1. film of NiAs(10-10) [P6_3/mmc] on YN(100) [Fm-3m]: r2SCAN+rVV10 with HSE06 band edges (remark: this method failed a lab check: a barrier's change between two metals on one substrate) electron barrier 0.103 eV, hole barrier 0.962 eV
2. NiO4PdSr [Imma, orthorhombic]: r2SCAN+U Curie Weiss temperature 9.5 K
3. C14H8O2 [P21/c]: HSE12 computed band gap 3.76 eV
4. Sc5Se4Zn [I4/m, tetragonal]: r²SCAN (remark: metallic, and in good metals electrons carry most of the heat) bulk over shear modulus 1.59, longitudinal sound speed 5.49 km/s, transverse sound speed 3.21 km/s, mean sound speed 3.56 km/s, Debye temperature 387 K, minimum lattice thermal conductivity 0.89 W/(m K)
5. Sr2As [I4/mmm]: r2SCAN+rVV10 rms displacement at 298 K (Sr, c) 0.119 Å, rms displacement at 298 K (Sr, perpendicular to c) 0.129 Å, rms displacement at 298 K (As, c) 0.090 Å, rms displacement at 298 K (As, perpendicular to c) 0.115 Å
6. C6MnTi12 [R-3, rhombohedral]: r²SCAN density 4.56 g/cm³, cohesive energy 6.20 eV/atom, states at Fermi level 0.598 per eV per atom
7. Ti3SnO7 [P21/m], electrons: HSE06 with spin–orbit coupling highest power factor over relaxation time (300 K) 11 ×10¹⁰ W/(m K² s), highest power factor over relaxation time (600 K) 22 ×10¹⁰ W/(m K² s), highest power factor over relaxation time (900 K) 26 ×10¹⁰ W/(m K² s)
8. LiNb3O8 [P21/c]: r²SCAN energy of formation -2.86 eV/atom
9. Au6Ca2Sr [Immm, orthorhombic]: r²SCAN interband ε2 (0.5 eV) 36, interband ε2 (0.75 eV) 20, interband ε2 (1 eV) 13, interband ε2 (1.25 eV) 14, interband ε2 (1.5 eV) 15, interband ε2 (2 eV) 14
10. V on CdZnTe2(110): r²SCAN interface energy 0.71 J/m²
11. AsLiYb [Pnma, orthorhombic]: r²SCAN sunlight absorbed by an opaque piece 70 %, daylight through a 10 nm film 63 %, width of hyperbolic range 0.00 eV, mean interband ε2 from 800 to 2500 nm 8.6
12. AgCaCs2F6 [P4/mmm, tetragonal]: r²SCAN field gradient Vzz (Cs) -0.33 ×10²¹ V/m², field gradient's asymmetry (Cs) 0.00, quadrupole coupling size (Cs) 0.027 MHz, highest NQR line (Cs) 0.006 MHz, field gradient Vzz (Ag) 4.51 ×10²¹ V/m², field gradient's asymmetry (Ag) 0.00
13. ordered CsNa0.5Li0.5Te [Ibam, orthorhombic]: r2SCAN+rVV10 energy of formation -1.25 eV/atom
14. AlHfRu2 [P4/mmm, tetragonal], 99Ru Mössbauer spectrum: r²SCAN isomer shift against Ru metal (Ru) -0.29 mm/s, quadrupole coupling (Ru) -0.17 mm/s, field gradient Vzz (Ru) -2.14 ×10²¹ V/m², field gradient's asymmetry (Ru) 0.00
15. scheelite-type INaO4: r²SCAN energy above hull 111 meV/atom, cohesive energy 2.97 eV/atom, density 4.24 g/cm³, formation energy with spin-orbit coupling -0.677 eV/atom; vs experiment: density = 4174 kg/m³ (tetragonal, 298 K), formation enthalpy = -429 kJ/mol (298 K)
16. GaMnNi3(110) surface [C2/c, monoclinic], 7.8 Å film: PBEsol work function 4.62 eV
17. AgAu [R-3m, rhombohedral]: SCAN+rVV10 density of states within about 0.2 eV of the Fermi level 0.262 states/eV per atom, mean Fermi velocity 13.90 10⁵ m/s, energy relative to the P21/m structure 15.06 meV/atom
18. SrPb2 [P-3m1]: PET-OMAD-S (machine-learned potential) volume 33.8 Å³/atom
19. WFeCo [Imma]: r²SCAN energy of formation 0.11 eV/atom
20. BaFeP2Ru [I-4m2, tetragonal]: r²SCAN (remark: The state that began with all its spins parallel has moments of quite other sizes, and lies 129 meV per spin above this order in r2SCAN, which is far less than in the model. So its spins don't follow the model, and none of these values can be relied on) mean spins with what they induce (Fe) 1.76 μB
21. GaSc3Te6 [Cmc2_1, orthorhombic]: r2SCAN+rVV10 energy of formation -1.07 eV/atom
22. Ca6LaZn2 [C2/m, monoclinic]: r²SCAN bulk modulus 23 GPa
23. MgTi2Ni3 [P4/mmm]: r²SCAN states at the Fermi level per eV per atom of its element (Ti 3d) 1.10, states at the Fermi level per eV per atom of its element (Ni 3d) 0.50
24. AuCN [P6mm, hexagonal]: r2SCAN+rVV10 hole mass (in the ab plane) 0.67 m_e, hole mass (along c) 2.0 m_e